{"compound": "MgHg₄Se₄Te", "space_group": "#119", "method": "DFT (r2SCAN)", "unit cell volume (20 atoms) [Å³]": 599.6}
{"compound": "Mo₃Al₄B₂", "space_group": "#164", "method": "DFT (r2SCAN)", "unit cell volume (9 atoms) [Å³]": 123.1}
{"compound": "Ba2MnReO6", "space_group": "R-3m", "method": "r2SCAN+U", "unit cell volume (hexagonal axes, Z = 6) [Å³]": 837.0, "volume per atom [Å³]": 13.95}
{"compound": "Zr₃Sc₃Ru₂Pt₄", "space_group": "#139", "method": "hybrid DFT (HSE06)", "unit cell volume [Å³]": 424.6, "number of formula units Z": 2, "volume per atom [Å³]": 17.69}
{"compound": "Y₂GaIrW₂O₁₂", "space_group": "#7", "method": "DFT (r2SCAN)", "unit cell volume (36 atoms) [Å³]": 418.7}
{"compound": "Sc3ZrIn2C2", "space_group": "P-3m1", "method": "DFT (r2SCAN)", "unit cell volume [Å³]": 296.9, "number of atoms in the cell": 16}
{"compound": "BiMn₇O₁₂", "space_group": "#8", "method": "r2SCAN+U", "unit cell volume [Å³]": 420.8, "number of formula units Z": 2, "volume per atom [Å³]": 10.52}
{"compound": "Ni₅Sb₄O₁₅", "space_group": "#147", "method": "hybrid DFT (HSE06)", "unit cell volume (48 atoms) [Å³]": 506.4}
{"compound": "SiGe", "space_group": "#62", "method": "DFT (PBE)", "unit cell volume [Å³]": 176.4, "number of formula units Z": 4}
{"compound": "ScZrBi", "space_group": "#129", "method": "DFT (r2SCAN)", "unit cell volume [Å³]": 146.7, "number of atoms in the cell": 6}
{"compound": "Pd₄Ir₄Si₃Ge", "space_group": "#107", "method": "DFT (r2SCAN)", "unit cell volume [Å³]": 365.8, "number of formula units Z": 2}
{"compound": "InAl₂P₂As", "space_group": "#156", "method": "DFT (r2SCAN)", "unit cell volume (6 atoms) [Å³]": 137.9}
{"compound": "CsAs", "space_group": "#63", "method": "DFT (PBEsol)", "unit cell volume (8 atoms) [Å³]": 299.3, "volume per atom [Å³]": 37.42}
{"compound": "LaLuAl2O6", "space_group": "P-3m1", "method": "DFT (PBE)", "unit cell volume [Å³]": 126.7, "number of atoms in the cell": 10}
{"compound": "Tl₂ZnSnF₆", "space_group": "#148", "method": "DFT (r2SCAN)", "unit cell volume (hexagonal axes, 30 atoms) [Å³]": 501.3}
{"compound": "Zr₂S₃", "space_group": "#12", "method": "DFT (r2SCAN)", "unit cell volume (20 atoms) [Å³]": 410.4, "volume per atom [Å³]": 20.52}
{"compound": "CaMgAu₄", "space_group": "#216", "method": "SevenNet-0 (machine-learned potential)", "unit cell volume (24 atoms) [Å³]": 499.6}
{"compound": "Hf₈Ti₂FeGe₇", "space_group": "#162", "method": "DFT (PBE)", "unit cell volume (18 atoms) [Å³]": 321.1, "volume per atom [Å³]": 17.84}
{"compound": "NbMo₂ReS₈", "space_group": "#156", "method": "PBE+D3(BJ)", "unit cell volume (12 atoms) [Å³]": 210.0}
{"compound": "Ge₁₅Si", "space_group": "#6", "method": "Tersoff (force field)", "unit cell volume [Å³]": 359.2, "number of formula units Z": 1}
{"compound": "FeCo₂Ni", "space_group": "#187", "method": "EAM (force field)", "unit cell volume [Å³]": 44.59, "number of formula units Z": 1, "volume per atom [Å³]": 11.15}
{"compound": "Bi₂AlFeO₆", "space_group": "#146", "method": "MACE-MPA-0 (machine-learned potential)", "remark": "not the ground state", "unit cell volume (hexagonal axes) [Å³]": 370.7, "number of formula units Z": 3}
{"compound": "Cs2AgBiIBr5", "space_group": "I4mm", "method": "PET-OMat-S (machine-learned potential)", "unit cell volume [Å³]": 784.5, "number of formula units Z": 2}
{"compound": "Rb3ErV2O8", "space_group": "P-3m1", "method": "PET-OMat-S (machine-learned potential)", "remark": "not the ground state", "unit cell volume [Å³]": 253.7, "number of formula units Z": 1, "volume per atom [Å³]": 18.12}
{"compound": "Sr2RuGa", "space_group": "R3m", "method": "vdW-DF-cx", "unit cell volume (hexagonal axes) [Å³]": 374.1, "number of formula units Z": 3}
{"compound": "Pd₅Al₆", "space_group": "#71", "method": "DFT (r2SCAN)", "unit cell volume [Å³]": 328.7, "number of atoms in the cell": 22}
{"compound": "Rh₂Pd₃Pt₃", "space_group": "#21", "method": "PET-OMAD-S (machine-learned potential)", "unit cell volume (16 atoms) [Å³]": 230.4, "volume per atom [Å³]": 14.40}
{"compound": "FePd", "space_group": "#166", "method": "EAM (force field)", "unit cell volume (hexagonal axes) [Å³]": 79.69, "number of formula units Z": 3, "volume per atom [Å³]": 13.28}
{"compound": "HgNSe₃", "space_group": "#12", "method": "PBE+D3(BJ)", "unit cell volume (Z = 4) [Å³]": 429.0}
{"compound": "Cu₂IO₆", "space_group": "#10", "method": "r2SCAN+rVV10", "unit cell volume [Å³]": 192.8, "number of atoms in the cell": 18}
{"compound": "CsCdBiBr₆", "space_group": "#149", "method": "DFT (PBEsol)", "unit cell volume (Z = 1) [Å³]": 364.9}
{"compound": "SrO₂", "space_group": "#63", "method": "DFT (r2SCAN)", "unit cell volume [Å³]": 208.5, "number of atoms in the cell": 12, "volume per atom [Å³]": 17.38}